Task: estimate the r2SCAN + spin-orbit coupling result for n-type carriers in Sm2O2(CN2) in #164.
Answer: Seebeck coefficient at 600 K and a carrier concentration of 1e+18 cm⁻³ -679 μV K⁻¹, Seebeck coefficient at 600 K and a carrier concentration of 1e+19 cm⁻³ -482 μV K⁻¹, Seebeck coefficient at 600 K and a carrier concentration of 1e+20 cm⁻³ -291 μV K⁻¹ and Seebeck coefficient at 600 K and a carrier concentration of 1e+21 cm⁻³ -122 μV K⁻¹

Task: estimate the r2SCAN + spin-orbit coupling result for hole-type charge carriers in Sr2CrN3 in #2 (remark: The undoped crystal's own electrons and holes change the coefficient by 10 μV/K or more up to 10¹⁸ per cm³ at 600 K and up to 10¹⁹ at 900 K, and the second set's often at heavier doping and lower temperature too. Those values, of which some even have their sign reversed, hang on the gap, and on giving electrons and holes the same relaxation time. r2SCAN usually makes a gap too narrow. HSE06 gives these bands a gap of 1.94 eV).
Answer: Seebeck coefficient at 600 K and a carrier concentration of 1e+18 cm⁻³ 717 μV K⁻¹, Seebeck coefficient at 600 K and a carrier concentration of 1e+19 cm⁻³ 574 μV K⁻¹, Seebeck coefficient at 600 K and a carrier concentration of 1e+20 cm⁻³ 375 μV K⁻¹ and Seebeck coefficient at 600 K and a carrier concentration of 1e+21 cm⁻³ 172 μV K⁻¹

Task: estimate the HSE06 + spin-orbit coupling result for electrons in PdSO4 in C2/c.
Answer: Seebeck coefficient at 600 K and a carrier concentration of 1e+18 cm⁻³ -728 μV K⁻¹, Seebeck coefficient at 600 K and a carrier concentration of 1e+19 cm⁻³ -530 μV K⁻¹, Seebeck coefficient at 600 K and a carrier concentration of 1e+20 cm⁻³ -333 μV K⁻¹ and Seebeck coefficient at 600 K and a carrier concentration of 1e+21 cm⁻³ -144 μV K⁻¹

Task: estimate the r2SCAN + spin-orbit coupling result for hole-type charge carriers in dicalcium diborate in #14.
Answer: Seebeck coefficient at 600 K and a carrier concentration of 1e+18 cm⁻³ 752 μV K⁻¹, Seebeck coefficient at 600 K and a carrier concentration of 1e+19 cm⁻³ 554 μV K⁻¹, Seebeck coefficient at 600 K and a carrier concentration of 1e+20 cm⁻³ 355 μV K⁻¹ and Seebeck coefficient at 600 K and a carrier concentration of 1e+21 cm⁻³ 150 μV K⁻¹

Q: What does HSE06 + spin-orbit coupling give for hole-type charge carriers in silicon(IV) oxide in #36 (remark: The holes are so heavy that they may hop rather than move in bands, which the calculation assumes)?
A: The Seebeck coefficient at 600 K and a carrier concentration of 1e+18 cm⁻³ is 767 μV K⁻¹, the Seebeck coefficient at 600 K and a carrier concentration of 1e+19 cm⁻³ is 568 μV K⁻¹, the Seebeck coefficient at 600 K and a carrier concentration of 1e+20 cm⁻³ is 370 μV K⁻¹ and the Seebeck coefficient at 600 K and a carrier concentration of 1e+21 cm⁻³ is 174 μV K⁻¹.

Task: estimate the HSE06 + spin-orbit coupling result for hole-type charge carriers in CdIn4As4Se in #160.
Answer: Seebeck coefficient at 600 K and a carrier concentration of 1e+18 cm⁻³ 314 μV K⁻¹, Seebeck coefficient at 600 K and a carrier concentration of 1e+19 cm⁻³ 279 μV K⁻¹, Seebeck coefficient at 600 K and a carrier concentration of 1e+20 cm⁻³ 134 μV K⁻¹ and Seebeck coefficient at 600 K and a carrier concentration of 1e+21 cm⁻³ 66 μV K⁻¹

Task: estimate the r2SCAN + spin-orbit coupling result for hole-type charge carriers in rubidium hexafluoroarsenate(V) in #148 (remark: The holes are so heavy that they may hop rather than move in bands, which the calculation assumes).
Answer: Seebeck coefficient at 600 K and a carrier concentration of 1e+18 cm⁻³ 916 μV K⁻¹, Seebeck coefficient at 600 K and a carrier concentration of 1e+19 cm⁻³ 718 μV K⁻¹, Seebeck coefficient at 600 K and a carrier concentration of 1e+20 cm⁻³ 520 μV K⁻¹ and Seebeck coefficient at 600 K and a carrier concentration of 1e+21 cm⁻³ 322 μV K⁻¹

Q: What does HSE06 + spin-orbit coupling give for n-type carriers in ScSe2 in #12?
A: The Seebeck coefficient at 600 K and a carrier concentration of 1e+18 cm⁻³ is -565 μV K⁻¹, the Seebeck coefficient at 600 K and a carrier concentration of 1e+19 cm⁻³ is -368 μV K⁻¹, the Seebeck coefficient at 600 K and a carrier concentration of 1e+20 cm⁻³ is -184 μV K⁻¹ and the Seebeck coefficient at 600 K and a carrier concentration of 1e+21 cm⁻³ is -59 μV K⁻¹.